First-principles data

Within r²SCAN+U with independent particles and HSE06's gap, at long wavelengths, cupromolybdite (Cu₃Mo₂O₉) (gap: HSE06, wavelength: 248, thickness: 500) is found to have a zero-frequency IPA refractive index n(0) of 2.03 and a static birefringence Δn (IPA) of 0.039.
A scandium–titanium defect pair (Sc_Mg–Ti_Mg) in rock-salt magnesia was studied in hybrid DFT (HSE06), where its charge-state transition level (2+/3+) referenced to the VBM equals 2.59 eV, its charge-state transition level (2+/3+) under the CBM equals 3.95 eV, its charge-state transition level (+/2+) referenced to the VBM equals 4.33 eV, its charge-state transition level (+/2+) under the CBM equals 2.21 eV, its charge-state transition level (0/+) referenced to the VBM equals 5.67 eV and its charge-state transition level (0/+) under the CBM equals 0.87 eV.
Cs₄CdNi₃F₁₂ (No. 166) was studied in r²SCAN+U, where its K/G equals 2.18, its longitudinal wave velocity equals 4.09 km s⁻¹, its speed of sound (transverse waves) equals 2.18 km s⁻¹, its average acoustic velocity equals 2.43 km s⁻¹, its Debye temperature (Θ_D) equals 284 K and its amorphous limit of the lattice thermal conductivity equals 0.72 W/mK.
Ca₄HfN₄ (No. 2) was studied in derived from HSE06, and from the study of doping limits (r²SCAN, against HSE06's band edges), where its energy span from the hole-doping limit to the electron-doping limit equals 2.01 eV.
PrC₆N₉ (No. 63) was studied in DFT (r2SCAN), where its Pr 5d orbital occupancy per atom equals 1.2, its VBM-referenced center of mass of the occupied Pr 5d partial DOS equals -4.07 eV, its C 2p orbital occupancy per atom equals 2.1, its VBM-referenced center of mass of the occupied C 2p partial DOS equals -4.51 eV, its N 2p orbital occupancy per atom equals 3.7 and its VBM-referenced center of mass of the occupied N 2p partial DOS equals -3.36 eV.
α-Ta5Si3 (I4/mcm) was studied in DFT (r2SCAN), where its electron-phonon coupling strength equals 0.44, its relative contribution of the three lowest phonon branches to λ equals 16 %, its critical temperature for superconductivity equals 0.57 K, its T_c (anisotropic) equals 0.62 K, its superconducting transition temperature from the McMillan formula equals 0.65 K and its superconducting transition temperature from the Allen–Dynes formula equals 0.66 K.
chlorine (No. 64) (pressure: 6 GPa) was studied in HSE06+D3, where its lowest zone-center optical phonon frequency (negative if imaginary) equals 65.12 1/cm.
The (011) surface of Bi2Te2O5(TeO3)2 (P21/c) (ending in O over BiTeO, O and TeO, from the bulk band edges) was studied in hybrid DFT (HSE06), where its surface electron affinity (EA) equals 2.2 eV.
Within r²SCAN's bands fitted to HSE06's (without spin-orbit coupling), Rb₂LiSb (No. 194) (temperature: 600, bands: hse06, carriers: holes, doping: 19) is found to have a HSE06 band gap of the band structure used of 1.27 eV.
Within HSE06, of the electrons alone, at long wavelengths, YHfTaO₆ (No. 19) is found to have a refractive index of 2.047 and a birefringence magnitude of 0.027.
Within r²SCAN with HSE06 band edges, phosphorus at the silicon position in La₃AgSiS₇ (No. 173) (remark: further charges may be stable) is found to have a photoluminescence linewidth at 300 K for recombination of a valence-band hole with the defect in charge state -3 of 0.45 eV.
Within DFT (r2SCAN), BaPd₂SnAs (No. 139) is found to have a Ba 5d partial density of states at the Fermi level per eV per Ba atom of 0.32, a Pd 4d partial density of states at the Fermi level per eV per Pd atom of 0.22, a Sn 5s partial density of states at the Fermi level per eV per Sn atom of 0.065, a Sn 5p partial density of states at the Fermi level per eV per Sn atom of 0.48, an As 4s partial density of states at the Fermi level per eV per As atom of 0.017 and an As 4p partial density of states at the Fermi level per eV per As atom of 0.36.
Within DFT (r2SCAN), ScFeZn (No. 74) is found to have a density of states at the Fermi level of 0.64 per eV per atom.
Au₄Sn₂Sb (No. 11) was studied in DFT (r2SCAN), where its ρλ product along the least favorable axis equals 18.3 ×10⁻¹⁶ Ω m².
Within DFT (r2SCAN), MgSc3Hf2N6 (C2/m) is found to have a density of states at the Fermi level of 0.13 per eV per atom.
Within DFT (r2SCAN), ScMn₁₂ (No. 119) is found to have an average QTAIM atomic volume of Sc of 12.4 Å³ and an average QTAIM atomic volume of Mn of 15.6 Å³.
Within r²SCAN and r²SCAN+rVV10, stannous bromide (No. 62) is found to have an electronic part of the relative permittivity (ε_el) of 5.42, a lattice contribution to the static dielectric constant of 26.0, a refractive index of 2.33, a birefringence magnitude of 0.219, a sub-bandgap reflectance of 0.159 and an α_e of 13.3 Å³ per formula unit.
Within RPA@r²SCAN, K₂TaNbO₆ (No. 225) is found to have an enthalpy of formation of -2.8 eV per atom.
TiNbV₃Mo (No. 160) (spin-orbit: if heavy) was studied in anisotropic Eliashberg theory in r²SCAN, where its anisotropic Eliashberg T_c (r2SCAN, with any spin-orbit correction) equals 7.0 K.
osmium(VIII) oxide (No. 15) was studied in B3LYP (remark: it relaxed far from the starting structure), where its computed band gap equals 5.5 eV.
a-Si–B–N (23 at.% Si, 58 at.% B and 19 at.% N, ρ = 2.611 g/cm³) was studied in r²SCAN+rVV10 (remark: a learned potential made the glass), where its specific heat capacity in the harmonic approximation at 500 K equals 1.25 J/(g K) and its specific heat capacity in the harmonic approximation at 600 K equals 1.34 J/(g K).
Rb₂Sb₂STe₂Se (No. 1) was studied in DD-RSH-CAM, where its computed band gap equals 2.2 eV.
lithium scandate (No. 62) was studied in DFT (r2SCAN), where its computed band gap equals 4.7 eV.
Y₂ScAu (No. 44) was studied in DFT (r2SCAN), where its DOS at the Fermi level (SOC included) equals 0.80 per eV per atom.